MnCo2In [Fm-3m, No. 225]
functional: PBEsol
density of states within about 0.2 eV of the Fermi level: 0.808 states/eV per atom
mean Fermi velocity: 1.966 10⁵ m/s
spin polarisation near the Fermi level: 35.33 %
largest spin moment on one atom: 2.774 μB

Mg3Ag4Al4 [Immm]
functional: r2SCAN
wavelength (dip in reflectance): 460 nm
reflectance (dip in reflectance): 67 %

BiGaO3(001) [Pcca] with a Ca2Sn(001) [Pnma] overlayer, coincidence cell 2
functional: r²SCAN+rVV10 with HSE06 band edges
valence offset (film less substrate): 2.92 eV
conduction offset (film less substrate): 0.360 eV

Hg5ZnSe5Te [Pmm2, No. 25]
functional: PBEsol
volume: 28.8 Å³ per atom

ScHf3C2S2 [P3m1, No. 156]
functional: r2SCAN
formation energy: -1.55 eV per atom

GaAl7O12 [R-3], (01-12) surface, ending in half a plane of O over 4 O and 4 Al, from the bulk band edges
functional: r2SCAN
surface electron affinity: 2.57 eV

Ag2ZnSiS4 [Pc], -1% uniaxial strain along [001]
functional: r2SCAN
lowest optical phonon at the zone centre (negative if imaginary): 34.28 cm⁻¹

Sr2RuNbO6(100) slab [I4/m, No. 87]
functional: r2SCAN
work function: 4.18 eV